Compound & System & Method & Remark & ΔΦ_Bn (doped − undoped) [eV] \\
\hline
P in place of Si at the interface of Er3Si5(11-21) on Si(001) & 1.69×10¹⁴ per cm² & HSE06 & a coarse k-mesh; a lone dopant may differ; an idealized interface; the same calculation in r2SCAN failed its lab check & -0.04 \\